[rev-vdW-DF2] carbon bisulfide [P4_2/mnm, #136]: Hill shear modulus = 1.80 GPa, Young's modulus (Voigt–Reuss–Hill average) = 4.89 GPa, elastic tensor component C11 = 6.02 GPa, elastic tensor component C12 = 5.40 GPa, elastic tensor component C13 = 5.00 GPa
[MACE-MPA-0 (machine-learned potential)] CuAlTe2 [R3m]: Hill shear modulus = 17.78 GPa, Young's modulus (Voigt–Reuss–Hill average) = 47.36 GPa, elastic tensor component C11 = 78.08 GPa, elastic tensor component C12 = 39.30 GPa, elastic tensor component C13 = 27.45 GPa, elastic tensor component C33 = 78.11 GPa
[DFT-PBEsol] KMn2Cl7 [Cmmm] (remark: not the ground state): Hill shear modulus = 3.54 GPa, Young's modulus (Voigt–Reuss–Hill average) = 9.53 GPa, highest spin moment of any atom = 3.498 Bohr magnetons, Poisson's ratio νH in the Hill approximation = 0.344, speed of sound (longitudinal, polycrystalline) = 2.432 km s⁻¹, transverse elastic wave velocity in the polycrystal = 1.185 km s⁻¹
[PET-OMat-S (machine-learned potential)] CoNi2Zn [P4/mmm]: Hill shear modulus = 55.59 GPa, Young's modulus (Voigt–Reuss–Hill average) = 150.1 GPa, elastic tensor component C11 = 193.7 GPa, elastic tensor component C12 = 152.1 GPa, elastic tensor component C13 = 148.4 GPa, elastic tensor component C33 = 213.5 GPa